r2SCAN+rVV10 gives orthorhombic ZrSnS₄ (Pmn2₁) a mean Bader basin volume (Zr) of 12.3 Å³, a mean Bader basin volume (Sn) of 14.4 Å³ and a mean Bader basin volume (S) of 28.2 Å³.
r2SCAN predicts that orthorhombic Pr₅Sn₄ (Pnma) has a mean Bader basin volume (Pr) of 24.7 Å³ and a mean Bader basin volume (Sn) of 41.3 Å³.